First-principles data

a fit to the RPA's screening (on r2SCAN's bands) gives PbSrO2 (space group C2/c) a screening parameter μ of 1.30 Å⁻¹.
DFT-r2SCAN gives MoMg3O6 (space group R3) an enthalpy of formation of -2.70 eV/atom.
r2SCAN+rVV10 with HSE06 band edges gives cubic KBr (100) grown on trigonal GeO2 (10-11) a VBO (KBr relative to GeO2) of 2.85 eV and a CBO (KBr relative to GeO2) of 2.94 eV.
r2SCAN+rVV10 with HSE06 band edges predicts that orthorhombic perovskite CaMnO3 (010) grown on rhombohedral ZnSnF6 (01-12) has a VBO (CaMnO3 relative to ZnSnF6) of 1.95 eV and a CBO (CaMnO3 relative to ZnSnF6) of -2.46 eV.
r2SCAN+rVV10 gives P6/mmm ThNi2(10-10) on R-3m GeSb2Te4(0001) a closest atomic contact across the interface of 2.52 Å and an interface dipole barrier of -0.03 eV.
r2SCAN shifted to the HSE06 gap with spin–orbit coupling gives CdI2 (space group P-3m1) a refractive index extrapolated to infinite wavelength of 2.24, an electronic dielectric constant of 5.00, an optical constant n at 589 nm of 2.35, a Δn (long-wavelength limit) of 0.032, a birefringence at a wavelength of 589 nm of 0.034 and a ν_d of 14. When CdI2 (phase not stated) is measured, the refractive index is 2.7 (at 600 nm), the electronic permittivity is 4.6 (in the basal plane, infrared reflectivity) and the size of the birefringence is 0.2 (single crystal, at 650 nm, approximate, uniaxial negative).
DFT-r2SCAN predicts that RhZr3Hf2 (space group Cmmm) has a stiffness coefficient c11 of 180 GPa, a stiffness coefficient c12 of 67.3 GPa, a stiffness coefficient c13 of 87.9 GPa, a stiffness coefficient c22 of 179 GPa, a stiffness coefficient c23 of 81.8 GPa and a stiffness coefficient c33 of 162 GPa.
DFT-r2SCAN gives Au2LaSrGe2 (space group Imm2) an absorption cross section per particle volume (C_abs/V) for a small sphere immersed in water, 400 to 700 nm of 21 μm²/μm³ and an absorption cross section per particle volume (C_abs/V) for a small sphere immersed in water, 700 to 1350 nm of 5.6 μm²/μm³.
r2SCAN+U gives Ti4Fe3CaO12 (space group Im-3) (remark: has imaginary modes) a minimum phonon frequency (negative if imaginary) of -39 cm⁻¹ and a highest phonon frequency ω_max of 786 cm⁻¹.
r2SCAN+U predicts that CuTbB5O10 (space group Ibam) has a magnetic moment at the copper sites with 4f moments omitted of 0.74 μB.
r2SCAN shifted to the HSE06 gap gives YBaIO6 (space group P312) a refractive index for 589 nm light polarised normal to the c axis of 1.81 and a n_c(589 nm) of 1.76.
DFT-r2SCAN gives NiPS (space group P2_1/c) an unscreened plasma frequency of 2.96 eV, a v_F,rms of 3.43 ×10⁵ m/s, a resistivity–mean free path product (ρλ) of 23.3 ×10⁻¹⁶ Ω m², a smallest principal plasma frequency of 2.68 eV, a ħω_p (max) of 3.40 eV and a ρ_0λ along the best axis of 18.7 ×10⁻¹⁶ Ω m².
r2SCAN+rVV10 gives zinc blende-structured BN (110) covered by Ga (010) (remark: this method failed its lab check) a work of interfacial separation per unit area of 0.79 J/m², a work of adhesion W_ad (at most 2γ_metal) of 0.79 J/m² and a θ_c of 114 °. In the lab, Ga on BN (cubic) shows a work of adhesion of 0.225 J/m² (1373 K, liquid metal, wetting angle).
DFT-r2SCAN predicts that Sc2Ge3 (space group Immm) has a net magnetic moment μ of 0.00 Bohr magnetons per atom.
DFT-PBEsol gives ordered Ta0.8Nb0.2N (space group P-6m2) a near-Fermi-level density of states (DOS, window half-width ≈ 0.2 eV) of 0.040 states/eV per atom, a modulus of rigidity (Hill average) of 253.3 GPa, an aggregate Young's modulus Y (VRH) of 615.1 GPa, a c11 of 664.4 GPa, a c12 of 212.6 GPa and a c13 of 158.4 GPa.
DFT-r2SCAN predicts that Sn2Ni3Zr2 (space group R3m) has a near-Fermi-level density of states (DOS, window half-width ≈ 0.2 eV) of 0.441 states/eV per atom.
DFT-r2SCAN predicts that spinel Co3Se4 has a compression modulus of 90 GPa.
HSE06 with spin–orbit coupling predicts that hole-type charge carriers in Sr5BaO6 (space group C2/m) has a thermopower at 600 K for a doping level of 1e+18 cm⁻³ of 784 μV/K, a thermopower at 600 K for a doping level of 1e+19 cm⁻³ of 586 μV/K, a thermopower at 600 K for a doping level of 1e+20 cm⁻³ of 388 μV/K and a thermopower at 600 K for a doping level of 1e+21 cm⁻³ of 194 μV/K.
DFT-HSE06 predicts that PbTe (space group P6_3/mmc) (uniaxially strained by -1.6% along [11-20]) has a lowest optical phonon frequency at Γ (imaginary shown as negative) of -30.32 cm⁻¹.
DFT-r2SCAN gives Na6MgO4 (space group P63mc) a mean atoms-in-molecules (AIM) charge on Na of 0.83 e, a mean atoms-in-molecules (AIM) charge on Mg of 1.69 e and a mean atoms-in-molecules (AIM) charge on O of -1.67 e.
DFT-r2SCAN gives MnNdSbO (space group P4/nmm) a Sb quadrupolar coupling constant C_Q (absolute value) of 46.8 MHz, a highest nuclear quadrupole resonance frequency of antimony of 14.0 MHz, a V_zz(O) of 0.053 ×10²¹ V/m², an oxygen electric field gradient (EFG) asymmetry parameter of 0.00, an O quadrupolar coupling constant C_Q (absolute value) of 0.033 MHz and a highest nuclear quadrupole resonance frequency of oxygen of 0.010 MHz.
DFT-r2SCAN predicts that Pt5Pd3 (space group P4/mmm) has a calculated energy gap of 0.00 eV.
DFT-r2SCAN predicts that BaPdP2O8 (space group C2/m) has a highest phonon frequency ω_max of 1188 cm⁻¹, an average phonon frequency of 472 cm⁻¹, a Debye temp. (from avg. phonon frequency) of 905 K, a width of the largest phonon bandgap of 177 cm⁻¹, a zero-point energy of 87.8 meV/atom and a constant-volume specific heat capacity at 298 K of 0.458 kJ/(kg K).
DFT-r2SCAN gives the (F_O + V_O) complex in theta-Al2O3 a metastable transition level ε(+3/+2) measured from the VBM of 2.30 eV and a metastable transition level ε(+2/+1) measured from the VBM of 1.55 eV.
r2SCAN+rVV10 predicts that Hg2SnI2 (space group Cmmm) has an unscreened Drude plasma energy of 1.66 eV, a minimum unscreened ħω_p over polarizations of 0.58 eV, a first (lowest) plasmon energy of 7.74 eV, a solar absorptance α_s (opaque) of 56 % and a bandwidth of hyperbolic dispersion of 1.28 eV.
an optimally tuned hybrid predicts that Tb2SrO4 (space group Pnma) (remark: 4f levels left out) has a calculated energy gap of 6.00 eV.
MACE-MPA-0 (machine-learned potential) gives Ti3C (space group R-3c) a lowest optical phonon frequency at Γ (imaginary shown as negative) of 107.5 cm⁻¹.
DFT-HSE06 predicts that hole-type charge carriers in InCu4Tb (space group F-43m) has a thermopower at 900 K for a doping level of 1e+18 cm⁻³ of 25 μV/K, a thermopower at 900 K for a doping level of 1e+19 cm⁻³ of 30 μV/K, a thermopower at 900 K for a doping level of 1e+20 cm⁻³ of 82 μV/K and a thermopower at 900 K for a doping level of 1e+21 cm⁻³ of 168 μV/K.
DFT-HSE06 predicts that ordered Ta0.5Nb0.5MoP2 (space group Pmm2) has a lowest optical phonon frequency at Γ (imaginary shown as negative) of 121.2 cm⁻¹.
r2SCAN+U predicts that Mn2FeF8 (space group I-42m) has an unscreened plasma frequency of 1.37 eV, a v_F,rms of 2.34 ×10⁵ m/s, a resistivity–mean free path product (ρλ) of 62.3 ×10⁻¹⁶ Ω m², a smallest principal plasma frequency of 0.17 eV, a ħω_p (max) of 1.67 eV and a ρ_0λ along the best axis of 41.8 ×10⁻¹⁶ Ω m².
DFT-PBEsol predicts that Cu2Ga2SiGeSe8 (space group C2) has an enthalpy of formation of -0.40 eV/atom.
r2SCAN+rVV10 gives melt-quenched amorphous silicon aluminum oxynitride (Si0.66Al0.34O0.563N0.845) (remark: a learned potential made the glass) a density of 2.99 g/cm3.